Computed values

CsCaP (P4/nmm), at 2 GPa by DFT-PBEsol => static dielectric constant κ 11.6
AgAlSe2 (R-3m) by DFT-PBEsol => static dielectric constant κ 11.0
Ba3MnNb2O9 (P-3m1) by r2SCAN+U and HSE06 => static dielectric constant κ 58.0; vs observed: static permittivity 39 (perovskite, ceramic, 9.3 GHz)
chalcopyrite CuGaTe2 (I-42d) by r2SCANh => static dielectric constant κ 11.8
cotunnite-type ThS2 by DFT-r2SCAN => static dielectric constant κ 27.4
ZnInGaTeS3 (P1) by r2SCAN and r2SCAN+rVV10 => static dielectric constant κ 9.7
Bi3FeO7 (P2_1) by r2SCAN+U and PBEsol+U => static dielectric constant κ 30.9
SbO(PO4) (C2/c) by r2SCAN+rVV10 => static dielectric constant κ 7.2